First-principles data

Calculations on La2YCuO5 (P21/m) with r2SCAN meta-GGA yield a volume of the conventional unit cell (Z = 2) of 289.1 Å³ and a volume per atom of 16.06 Å³.